* monoclinic CsUCl₅ [C2/c]: r2SCAN+U n(Cs 5p) per atom summed over filled states 6.0, occupied Cs 5p band center relative to the valence band maximum -7.01 eV, n(U 6d) per atom summed over filled states 2.1, n(U 5f) per atom summed over filled states 2.8, occupied U 5f band center relative to the valence band maximum -0.67 eV, n(Cl 3p) per atom summed over filled states 5.4
* Cs5SbO [Immm]: r2SCAN+rVV10 n(O 2p) per atom summed over filled states 5.4, occupied O 2p band center relative to the valence band maximum -1.67 eV
* Ca8Al2Bi [Immm]: r2SCAN n(Al 3p) per atom summed over filled states 3.7, occupied Al 3p band center relative to the Fermi level -1.38 eV, n(Bi 6s) per atom summed over filled states 1.9, occupied Bi 6s band center relative to the Fermi level -11.37 eV, n(Bi 6p) per atom summed over filled states 4.8, occupied Bi 6p band center relative to the Fermi level -2.98 eV
* TiPdZnIn [F-43m]: r2SCAN n(Ti 3d) per atom summed over filled states 3.0, occupied Ti 3d band center relative to the Fermi level -2.02 eV, n(Pd 4d) per atom summed over filled states 9.3, occupied Pd 4d band center relative to the Fermi level -3.94 eV, n(Zn 3d) per atom summed over filled states 9.9, occupied Zn 3d band center relative to the Fermi level -8.11 eV
* tetragonal ordered Ba₀.₈Sr₀.₂Au [P4/mmm]: r2SCAN n(Ba 5p) per atom summed over filled states 6.0, occupied Ba 5p band center relative to the Fermi level -14.33 eV, n(Au 5d) per atom summed over filled states 9.9, occupied Au 5d band center relative to the Fermi level -4.58 eV
* Pd12Au6In [R-3]: r2SCAN n(Pd 4d) per atom summed over filled states 9.4, occupied Pd 4d band center relative to the Fermi level -2.16 eV, n(Au 5d) per atom summed over filled states 9.7, occupied Au 5d band center relative to the Fermi level -3.97 eV, n(In 5s) per atom summed over filled states 1.1, occupied In 5s band center relative to the Fermi level -6.34 eV
* ZnNiP4O12 [C2/c]: r2SCAN+U n(Zn 3d) per atom summed over filled states 10, occupied Zn 3d band center relative to the valence band maximum -3.43 eV, n(Ni 3d) per atom summed over filled states 8.2, occupied Ni 3d band center relative to the valence band maximum -1.82 eV, n(P 3p) per atom summed over filled states 1.1, occupied P 3p band center relative to the valence band maximum -6.05 eV
* orthorhombic K₂Na₃TlO₄ [Pnnm]: r2SCAN n(K 3p) per atom summed over filled states 6.0, occupied K 3p band center relative to the valence band maximum -12.71 eV, n(Tl 6s) per atom summed over filled states 1.0, occupied Tl 6s band center relative to the valence band maximum -5.04 eV, n(Tl 6p) per atom summed over filled states 0.9, occupied Tl 6p band center relative to the valence band maximum -1.66 eV
* hexagonal BaYGe₄N₇ [P6₃mc]: r2SCAN n(Ba 5p) per atom summed over filled states 6.0, occupied Ba 5p band center relative to the valence band maximum -11.62 eV, n(Y 4d) per atom summed over filled states 1.3, occupied Y 4d band center relative to the valence band maximum -2.68 eV, n(Ge 4s) per atom summed over filled states 0.9, occupied Ge 4s band center relative to the valence band maximum -9.81 eV
* rhombohedral Sc₄RhPt₂Ag [R3̄m]: r2SCAN n(Ag 4d) per atom summed over filled states 9.7, occupied Ag 4d band center relative to the Fermi level -5.68 eV
* SrMgPt [Pnma]: r2SCAN n(Pt 5d) per atom summed over filled states 9.6, occupied Pt 5d band center relative to the Fermi level -2.99 eV
* trigonal SrScPuO₆ [P3̄1c]: r2SCAN+U n(O 2p) per atom summed over filled states 4.7, occupied O 2p band center relative to the valence band maximum -1.99 eV
* trigonal RbScSnCl₆ [P312]: r2SCAN+rVV10 n(Cl 3p) per atom summed over filled states 5.5, occupied Cl 3p band center relative to the valence band maximum -2.51 eV
* monoclinic Rb₂PuHfTe₄ [P2/m]: r2SCAN+rVV10 n(Te 5s) per atom summed over filled states 1.7, occupied Te 5s band center relative to the Fermi level -11.59 eV, n(Te 5p) per atom summed over filled states 4.7, occupied Te 5p band center relative to the Fermi level -3.21 eV
* rhombohedral Sc₈AsP₃Se₄ [R3̄m]: r2SCAN n(P 3p) per atom summed over filled states 4.1, occupied P 3p band center relative to the Fermi level -3.60 eV, n(Se 4p) per atom summed over filled states 4.8, occupied Se 4p band center relative to the Fermi level -4.66 eV
* hexagonal Sc₄CuC₂Bi [P6̄m2]: r2SCAN n(Sc 3d) per atom summed over filled states 1.8, n(Cu 3d) per atom summed over filled states 9.7, occupied Cu 3d band center relative to the Fermi level -3.13 eV, n(C 2p) per atom summed over filled states 3.5, occupied C 2p band center relative to the Fermi level -2.23 eV, n(Bi 6s) per atom summed over filled states 1.8
* cubic ScNbCr₄ [F4̄3m]: r2SCAN n(Sc 3d) per atom summed over filled states 1.8, occupied Sc 3d band center relative to the Fermi level -1.48 eV, n(Nb 4d) per atom summed over filled states 4.3, occupied Nb 4d band center relative to the Fermi level -1.63 eV, n(Cr 3d) per atom summed over filled states 5.1, occupied Cr 3d band center relative to the Fermi level -1.78 eV
* trigonal Ga₇Al₂ [P3̄1m]: r2SCAN n(Ga 4s) per atom summed over filled states 1.2, occupied Ga 4s band center relative to the Fermi level -5.29 eV, n(Ga 4p) per atom summed over filled states 1.8, occupied Ga 4p band center relative to the Fermi level -4.61 eV, n(Al 3p) per atom summed over filled states 1.8, occupied Al 3p band center relative to the Fermi level -4.75 eV
* monoclinic K₃LuV₂O₈ [P2₁/m]: r2SCAN n(V 3d) per atom summed over filled states 3.0, occupied V 3d band center relative to the valence band maximum -2.75 eV, n(O 2p) per atom summed over filled states 4.9, occupied O 2p band center relative to the valence band maximum -1.65 eV
* Cs2PbI4 [C2/m]: r2SCAN+rVV10 n(Cs 5p) per atom summed over filled states 6.0, occupied Cs 5p band center relative to the valence band maximum -7.55 eV, n(Pb 6s) per atom summed over filled states 2.0, occupied Pb 6s band center relative to the valence band maximum -6.72 eV, n(Pb 6p) per atom summed over filled states 1.6, n(I 5p) per atom summed over filled states 5.5
* Sc4GeTe2S [P2/m]: r2SCAN n(Te 5s) per atom summed over filled states 1.7, occupied Te 5s band center relative to the Fermi level -12.37 eV, n(Te 5p) per atom summed over filled states 4.7, occupied Te 5p band center relative to the Fermi level -3.97 eV, n(S 3p) per atom summed over filled states 4.8, occupied S 3p band center relative to the Fermi level -5.39 eV
* La2RuSe [P4mm]: r2SCAN+rVV10 n(La 5d) per atom summed over filled states 2.0, occupied La 5d band center relative to the Fermi level -2.54 eV, n(La 4f) per atom summed over filled states 0.3, occupied La 4f band center relative to the Fermi level -1.79 eV, n(Ru 4d) per atom summed over filled states 7.4, occupied Ru 4d band center relative to the Fermi level -1.78 eV
* trigonal Y₂AgGa₃ [P3m1]: r2SCAN n(Ga 4p) per atom summed over filled states 2.3, occupied Ga 4p band center relative to the Fermi level -2.69 eV
* monoclinic Y₆Sn₂SbTe₃ [C2/m]: r2SCAN+rVV10 n(Y 4d) per atom summed over filled states 2.0, occupied Y 4d band center relative to the Fermi level -2.84 eV, n(Sn 5s) per atom summed over filled states 1.4, occupied Sn 5s band center relative to the Fermi level -7.39 eV, n(Sn 5p) per atom summed over filled states 3.3, occupied Sn 5p band center relative to the Fermi level -1.73 eV